crystal	space group	method	remark	ratio of bulk modulus to shear modulus	longitudinal sound velocity vL [km/s]	vt [km/s]	average sound velocity [km/s]	Debye temperature θD [K]	minimum lattice thermal conductivity [W/m-K]
YTi2Ir3	P4/mmm, no. 123	r²SCAN	metallic, and in good metals electrons carry most of the heat	2.27	4.87	2.57	2.87	336	0.86
CaLa2YRh	P4/mmm, no. 123	r²SCAN	metallic, and in good metals electrons carry most of the heat	2.71	3.67	1.83	2.05	185	0.38
Y5MgIn3	P6_3/mcm, no. 193	r²SCAN	metallic, and in good metals electrons carry most of the heat	1.51	4.44	2.63	2.92	288	0.59
C2H6N4O4PRb	Fdd2, no. 43	r2SCAN+rVV10	-	2.05	4.59	2.50	2.78	382	1.1
Hf2ZrRu3	P-3m1, no. 164	r²SCAN	metallic, and in good metals electrons carry most of the heat	2.00	5.27	2.89	3.22	373	0.93
Tm2V2O7	Fd-3m, no. 227	r2SCAN+U	-	2.10	6.91	3.73	4.16	556	1.6
Ca5Rh2Sn	I4/mcm, no. 140	r²SCAN	metallic, and in good metals electrons carry most of the heat	1.91	4.16	2.31	2.57	255	0.54
BaLaAgS3	C2/m, no. 12	r2SCAN+rVV10	-	2.11	4.28	2.31	2.57	258	0.56
Ca2P2O7	C2/m, no. 12	r²SCAN	-	2.13	7.41	3.99	4.45	563	1.5
MgTiIr2	Fm-3m, no. 225	r²SCAN	-	1.70	5.43	3.11	3.46	422	1.1
Y4Ag3In2	C2/m, no. 12	r²SCAN	metallic, and in good metals electrons carry most of the heat	2.63	3.75	1.89	2.11	217	0.50
ordered Sr0.5Ca0.5CuP	P-3m1, no. 164	r²SCAN	-	1.40	5.76	3.48	3.85	426	0.98
Tl3Mg2UTe6	C2/m, no. 12	r2SCAN+rVV10	-	2.05	2.86	1.56	1.74	163	0.33
FeAlCrO4	C2/c, no. 15	r2SCAN+U	-	2.46	8.08	4.15	4.65	640	2.0
Cs2RbYF6	Fm-3m, no. 225	r²SCAN	-	2.71	3.42	1.70	1.91	201	0.48
Sr4Mg3Ag2	C2/m	r²SCAN	metallic, and in good metals electrons carry most of the heat	2.30	3.14	1.65	1.84	170	0.34
KBi(C2O4)2·5H2O	Fdd2	r2SCAN+rVV10	-	3.93	4.29	1.87	2.11	289	0.95
Y4Ga2Ge5	P2/m, no. 10	r²SCAN	metallic, and in good metals electrons carry most of the heat	1.42	5.13	3.09	3.42	368	0.82
Sc6GeP2Te3	C2/m, no. 12	r²SCAN	metallic, and in good metals electrons carry most of the heat	1.49	5.58	3.32	3.67	388	0.86
skutterudite ThOs4As12	-	r²SCAN	-	1.42	5.36	3.23	3.57	402	0.94
BaAu2GeSeS3	P1, no. 1	r2SCAN+rVV10	-	3.11	2.85	1.35	1.52	154	0.36
Y2Pd4InGe3	P-4m2, no. 115	r²SCAN	metallic, and in good metals electrons carry most of the heat	3.53	4.47	2.03	2.29	255	0.67
LaPdAg4	F-43m, no. 216	r²SCAN	metallic, and in good metals electrons carry most of the heat	3.45	3.71	1.70	1.91	210	0.54
K2Tl2IrO6	C2/m, no. 12	r²SCAN	metallic, and in good metals electrons carry most of the heat	2.09	3.86	2.09	2.33	274	0.70